Calculated properties

[HSE06] LiGdAuIn in F-43m, no. 216: calculated band gap = 0.2 eV
[r2SCAN+rVV10] AuNb2Se6 in C2/m, no. 12: calculated band gap = 0.0 eV
[r2SCAN+rVV10] SrPdPO6 in P312, no. 149: calculated band gap = 0.0 eV
[HSE06] RbLi2(NH2)3 in Cmcm: calculated band gap = 3.5 eV
[HSE06] PbAc2Br2 in R-3m, no. 166: calculated band gap = 0.7 eV
[DD-r2SCANH with spin-orbit coupling] NbVO5 in P4/n, no. 85: calculated band gap = 3.9 eV
[HSE06] MnTi3V2(PO4)6 in R3, no. 146: calculated band gap = 1.7 eV
[r2SCAN+rVV10] RbLiMoO4 (rubidium lithium molybdate) in Cc, no. 9: calculated band gap = 5.0 eV
[HSE06] La3Ga2 in I4/mmm, no. 139, +1.5% biaxial strain in the (001) plane: calculated band gap = 0.0 eV
[MS-B86bl] NaReCl6 in R-3, no. 148: calculated band gap = 0.0 eV
[HSE06] Sr4PN3 in Cm, no. 8: calculated band gap = 0.0 eV
[PBEsol+DMFT] TiCoPtZn in F-43m, no. 216 (remark: not the ground state): calculated band gap = 0.0 eV
[HSE06] Cd3SiO5 (tricadmium silicate) in P4/nmm, no. 129: calculated band gap = 2.5 eV
[HSE06] ZrSnSi2O8 in I-4: calculated band gap = 4.8 eV
[GW (G0W0 from HSE06)] CsNO3 (cesium nitrate) in Pmmn, no. 59: calculated band gap = 7.8 eV
[r2SCAN] Ba8ZrTi7O24 in I4mm, no. 107: calculated band gap = 2.2 eV